Simulation summary

| crystal | space group | case | method | result |
|---|---|---|---|---|
| ordered Ba0.25Ca0.75O | No. 221 | - | LDA | calculated E_g 2.1 eV |
| ZrCuAu2Zn2 | P-3m1 | - | r²SCAN | formation energy -0.3 eV per atom |
| (011)-oriented TiBi2 surface | No. 70 | - | r²SCAN | surface energy per unit area 0.6 J/m2 |
| KBrF6 | No. 166 | free carriers (electrons) | HSE06 + spin-orbit coupling | Seebeck coefficient (1e+18 cm⁻³ doping, 300 K) -752 uV/K; Seebeck coefficient (1e+19 cm⁻³ doping, 300 K) -553 uV/K; Seebeck coefficient (1e+20 cm⁻³ doping, 300 K) -357 uV/K; Seebeck coefficient (1e+21 cm⁻³ doping, 300 K) -172 uV/K |
| Ca2Zn2Ge | No. 12 | - | r²SCAN | Ca 3d partial density of states at the Fermi level per eV per Ca atom 0.44; Zn 3d partial density of states at the Fermi level per eV per Zn atom 0.006; Ge 4s partial density of states at the Fermi level per eV per Ge atom 0.015; Ge 4p partial density of states at the Fermi level per eV per Ge atom 0.27 |
| zincite (ZnO) | - | N_O–Mg_Zn pair | HSE06 | association energy (E_F at midgap, energy released on pairing) -0.17 eV; association energy (E_F at the CBM, energy released on pairing) -0.34 eV; association energy (neutral pair from neutral constituents, energy released on pairing) -0.17 eV |
| film of nickel oxide (100) [Fm-3m] on zinc gallate (100) [Fd-3m] | - | - | r2SCAN+rVV10 with HSE06 band edges | band offset VBM(NiO) − VBM(ZnGa2O4) 2.86 eV; band offset CBM(NiO) − CBM(ZnGa2O4) 3.07 eV |
| PaHSe2 | No. 160 | - | r2SCAN+rVV10 | elastic modulus c11 160 GPa; elastic modulus c12 44.0 GPa; elastic modulus c13 8.8 GPa; elastic modulus c33 38.0 GPa; elastic modulus c44 6.5 GPa; elastic modulus c14 1.5 GPa |